formula  space group  method  result
Zr2TeSe2  Immm  r²SCAN+rVV10  single-crystal elastic constant C11 111 GPa; single-crystal elastic constant C12 12.7 GPa; single-crystal elastic constant C13 55.3 GPa; single-crystal elastic constant C22 224 GPa; single-crystal elastic constant C23 21.0 GPa; single-crystal elastic constant C33 95.6 GPa
monoclinic NbAlO4  -  r²SCAN  hole Fröhlich polaron binding energy 403 meV; electron Fröhlich polaron binding energy 284 meV